DFT results

Task: estimate the SevenNet-l3i5 (machine-learned potential) result for CuLaNb2O7 (I-4m2, No. 119).
Answer: unit cell volume (22 atoms) 301.4 Å³

Task: estimate the DFT-PBEsol result for CoPdNi2 (R3m, No. 160).
Answer: unit cell volume (hexagonal axes, 12 atoms) 139.5 Å³ and volume per atom 11.62 Å³

Task: estimate the r2SCAN+U result for Rb2PdPu3O12 (R-3, No. 148).
Answer: unit cell volume (hexagonal axes) 948.2 Å³ and number of atoms in the cell 54

Q: What does DFT-r2SCAN give for Ti2PdPt2 (P4/mbm, No. 127)?
A: The volume of the unit cell (10 atoms) is 159.9 Å³.